Computed values

- orthorhombic Cu1 Ga1 S1 Se1 (I212121), point defect H_i, in the growth that favours it most: r²SCAN with HSE06 band edges formation energy with Fermi level at valence band top (charge +1) 1.02 eV, formation energy with Fermi level at valence band top (charge -1) 3.20 eV
- inverse spinel Mg2SnO4 (Imma), V on Sn's site: r²SCAN with HSE06 band edges transition level above valence band (+1/0) 2.00 eV, transition level below conduction band (+1/0) 2.48 eV, transition level above valence band (0/-1) 3.91 eV
- rhombohedral Li2 P1 Pt1 (R3m): r²SCAN mean Bader charge (Li) 0.86 e, mean Bader charge (Pt) -1.13 e, mean Bader charge (P) -0.60 e
- CeNiSn (Pnma): r²SCAN field gradient Vzz (Ni) 2.53 ×10²¹ V/m², field gradient's asymmetry (Ni) 0.75, quadrupole coupling size (Ni) 9.91 MHz, highest NQR line (Ni) 5.39 MHz, field gradient Vzz (Sn) 5.13 ×10²¹ V/m², field gradient's asymmetry (Sn) 0.71
- antiperovskite Sc3TlC: HSE06 + SOC undoped Seebeck coefficient with scattering by density of states (300 K) 24 μV/K, undoped Seebeck coefficient with scattering by density of states (600 K) 23 μV/K, undoped Seebeck coefficient with scattering by density of states (900 K) 28 μV/K
- Fr2LiCrF6 (P-3m1): r²SCAN+U hole mass (in the ab plane) 36 m_e, hole mass (along c) 14 m_e
- monoclinic C1 N1 Zr2 (C2/c): r²SCAN colour CIELAB (L*) 55, colour CIELAB (a*) 18, colour CIELAB (b*) 4, colour CIELAB (C*) 19
- tetragonal Ba3 O7 Pb2 (I4/mmm): r²SCAN density 7.68 g/cm³, energy above competing phases 6 meV/atom, cohesive energy 4.72 eV/atom